- Bi3LaCa3 (No. 198): r²SCAN+rVV10 shifted to the HSE06 gap α at 589 nm (direct transitions only) 40 per μm, ideal solar cell efficiency for a 0.5 μm thick absorber with direct absorption only 30.2 %
- zirconium disulfide (No. 227): r²SCAN shifted to the HSE06 gap α at 589 nm (direct transitions only) 3.4 per μm, ideal solar cell efficiency for a 0.5 μm thick absorber with direct absorption only 27.4 %
- NpBa6O8 (No. 225): r²SCAN shifted to the HSE06 gap α at 589 nm (direct transitions only) 0.00 per μm, ideal solar cell efficiency for a 0.5 μm thick absorber with direct absorption only 9.8 %
- BiRb2F6 (No. 14): r²SCAN shifted to the HSE06 gap α at 589 nm (direct transitions only) 0.00 per μm
- TaYBa2S6 (No. 225): r²SCAN+rVV10 shifted to the HSE06 gap α at 589 nm (direct transitions only) 16 per μm, ideal solar cell efficiency for a 0.5 μm thick absorber with direct absorption only 21.0 %
- Cs2RuCl6 (Fm-3m): r²SCAN+rVV10 shifted to the HSE06 gap α at 589 nm (direct transitions only) 0.051 per μm, ideal solar cell efficiency for a 0.5 μm thick absorber with direct absorption only 10.4 %
- Cs2TlAlH6 (Fm-3m): r²SCAN shifted to the HSE06 gap α at 589 nm (direct transitions only) 0.00 per μm, ideal solar cell efficiency for a 0.5 μm thick absorber with direct absorption only 5.8 %
- AlIrTaLi (No. 216): r²SCAN shifted to the HSE06 gap α at 589 nm (direct transitions only) 4.7 per μm, ideal solar cell efficiency for a 0.5 μm thick absorber with direct absorption only 8.9 %